DFT-r2SCAN gives Ru₄PdGa₅ (No. 123) a distance to the convex hull of 23 meV atom⁻¹, a cohesive energy of the solid of 4.75 eV per atom, a total DOS at the Fermi energy of 0.61 per eV per atom, a bare electronic specific heat coefficient γ of 14.3 mJ/(mol K²) and a ρ of 10.45 g/cm³.
DFT-r2SCAN predicts that Hf3TiPt4 (Pm) has a distance to the convex hull of 27 meV atom⁻¹, a cohesive energy of the solid of 6.95 eV per atom, a total DOS at the Fermi energy of 0.60 per eV per atom, a bare electronic specific heat coefficient γ of 11.36 mJ/(mol K²), a ρ of 15.67 g/cm³ and a formation energy per atom including spin-orbit coupling of -1.141 eV per atom.
DFT-r2SCAN gives Sr₂Rh₄Sn₃ (No. 64) a distance to the convex hull of 38 meV atom⁻¹, a cohesive energy of the solid of 4.50 eV per atom, a total DOS at the Fermi energy of 0.41 per eV per atom, a bare electronic specific heat coefficient γ of 8.73 mJ/(mol K²), a ρ of 8.41 g/cm³ and a formation energy per atom including spin-orbit coupling of -0.597 eV per atom.
DFT-r2SCAN gives Ca₂Pt₃Ge (No. 166) a distance to the convex hull of 5 meV atom⁻¹, a cohesive energy of the solid of 5.18 eV per atom, a total DOS at the Fermi energy of 0.45 per eV per atom, a bare electronic specific heat coefficient γ of 6.36 mJ/(mol K²), a ρ of 11.06 g/cm³ and a formation energy per atom including spin-orbit coupling of -0.975 eV per atom.
DFT-r2SCAN gives YPtGa₆ (No. 123) a distance to the convex hull of 15 meV atom⁻¹, a cohesive energy of the solid of 3.88 eV per atom, a total DOS at the Fermi energy of 0.26 per eV per atom, a bare electronic specific heat coefficient γ of 4.96 mJ/(mol K²), a ρ of 7.93 g/cm³ and a formation energy per atom including spin-orbit coupling of -0.525 eV per atom.
DFT-r2SCAN predicts that Na₂AlF₆ (No. 14) has a distance to the convex hull of 111 meV atom⁻¹, a cohesive energy of the solid of 4.22 eV per atom, a total DOS at the Fermi energy of 0.69 per eV per atom, a bare electronic specific heat coefficient γ of 14.58 mJ/(mol K²) and a ρ of 2.61 g/cm³.
r²SCAN+rVV10 predicts that La₄GeSb₂Se (No. 10) has a distance to the convex hull of 19 meV atom⁻¹, a cohesive energy of the solid of 5.24 eV per atom, a total DOS at the Fermi energy of 0.12 per eV per atom, a bare electronic specific heat coefficient γ of 2.32 mJ/(mol K²), a ρ of 6.14 g/cm³ and a formation energy per atom including spin-orbit coupling of -1.588 eV per atom.
DFT-r2SCAN gives La5Co2Ag (I4/mcm) a distance to the convex hull of 57 meV atom⁻¹, a cohesive energy of the solid of 4.05 eV per atom, a total DOS at the Fermi energy of 0.69 per eV per atom, a bare electronic specific heat coefficient γ of 12.96 mJ/(mol K²) and a ρ of 6.95 g/cm³.
DFT-r2SCAN gives YMg₅Ag (No. 63) a distance to the convex hull of 1 meV atom⁻¹, a cohesive energy of the solid of 2.36 eV per atom, a total DOS at the Fermi energy of 0.40 per eV per atom, a bare electronic specific heat coefficient γ of 6.58 mJ/(mol K²) and a ρ of 3.31 g/cm³.
DFT-r2SCAN predicts that La₃Au₂O (No. 15) has a distance to the convex hull of 93 meV atom⁻¹, a cohesive energy of the solid of 5.12 eV per atom, a total DOS at the Fermi energy of 0.71 per eV per atom, a bare electronic specific heat coefficient γ of 10.02 mJ/(mol K²), a ρ of 8.79 g/cm³ and a formation energy per atom including spin-orbit coupling of -1.550 eV per atom.
DFT-r2SCAN gives LaHfCo (No. 129) a distance to the convex hull of 142 meV atom⁻¹, a cohesive energy of the solid of 5.14 eV per atom, a total DOS at the Fermi energy of 0.93 per eV per atom, a bare electronic specific heat coefficient γ of 6.60 mJ/(mol K²), a ρ of 9.58 g/cm³ and a formation energy per atom including spin-orbit coupling of -0.139 eV per atom.
DFT-r2SCAN predicts that Sc₃Zn₂Al₂ (No. 12) has a distance to the convex hull of 68 meV atom⁻¹, a cohesive energy of the solid of 3.57 eV per atom, a total DOS at the Fermi energy of 0.39 per eV per atom, a bare electronic specific heat coefficient γ of 6.51 mJ/(mol K²) and a ρ of 4.15 g/cm³.
DFT-r2SCAN gives V₂InC (No. 194) a distance to the convex hull of 0.0 meV atom⁻¹, a cohesive energy of the solid of 5.28 eV per atom, a total DOS at the Fermi energy of 0.60 per eV per atom, a bare electronic specific heat coefficient γ of 5.64 mJ/(mol K²) and a ρ of 7.17 g/cm³.
DFT-r2SCAN predicts that La₆Ag₅Zn (No. 71) has a distance to the convex hull of 9 meV atom⁻¹, a cohesive energy of the solid of 3.55 eV per atom, a total DOS at the Fermi energy of 0.81 per eV per atom, a bare electronic specific heat coefficient γ of 22.9 mJ/(mol K²) and a ρ of 7.21 g/cm³.
DFT-r2SCAN gives CaRh₂Zn₂ (No. 127) a distance to the convex hull of 95 meV atom⁻¹, a cohesive energy of the solid of 3.61 eV per atom, a total DOS at the Fermi energy of 0.34 per eV per atom, a bare electronic specific heat coefficient γ of 4.00 mJ/(mol K²) and a ρ of 7.89 g/cm³.
r²SCAN+rVV10 predicts that Rb₃ThNp₂S₆ (No. 12) has a distance to the convex hull of 22 meV atom⁻¹, a cohesive energy of the solid of 5.02 eV per atom, a total DOS at the Fermi energy of 0.36 per eV per atom, a bare electronic specific heat coefficient γ of 10.3 mJ/(mol K²), a ρ of 5.64 g/cm³ and a formation energy per atom including spin-orbit coupling of -1.867 eV per atom.